Compound & Symmetry & System & lab value & Method & Result \\
\hline
Ta2VN3 & P-6m2 & - & - & PET-OMat-S (machine-learned potential) & enthalpy of formation -1.2 eV per atom \\
Zr2CN & R-3m & - & - & r2SCAN & enthalpy of formation -1.5 eV per atom \\
B2 nickel beryllide & - & - & - & r2SCAN & atomic volume 9 Å³ per atom \\
K2Ag2F9 & C2/m & - & - & r2SCAN & ρ 3.42 g cm⁻³; formation energy ΔE_cp relative to the most competing phases 69 meV per atom; E_coh 2.91 eV per atom \\
cristobalite-type BAsO4 & I-4 & - & - & PBEsol & computed E_g^dir 4.843 eV \\
Tl2PbZr2S4 & P-3m1 & - & - & r2SCAN+rVV10 & hyperbolic bandwidth 0.00 eV; CIELAB chroma 12; lightness index L* 66; a* (CIE 1976 L*a*b*) 10; CIE b* -8; minimum plasma energy over polarizations 2.97 eV \\
CaSiF6 & R-3 & - & CaSiF6 (phase not stated): density = 2.66 g/cm³ (291 K) & r2SCAN & ρ 2.80 g cm⁻³; formation energy ΔE_cp relative to the most competing phases -65 meV per atom; E_coh 5.27 eV per atom \\
HSiBO3 & R3 & - & - & r2SCAN & atomic volume 28 Å³ per atom \\
LiCaP & P-62m & - & - & LAK & enthalpy of formation -1.1 eV per atom \\
rock-salt lead(II) telluride & - & - & Debye temperature = 129 K (from fit of thermal expansion V(T), neutron powder diffraction) & PBEsol & Debye temperature from elastic wave velocities 185.9 K \\
Nb3Fe3C & Fd-3m & - & - & r2SCAN & largest atomic magnetic moment 2.67 μB; magnetisation μ_0M 0.75 T; magnitude of the spin polarisation P at the Fermi energy 41 %; FM stabilisation energy against the most favourable competing order 161 meV per magnetic atom \\
TaNbN2 & P-6 & H substituting for N, 1 in 18 & - & r2SCAN & energy of substitution 3.7 eV \\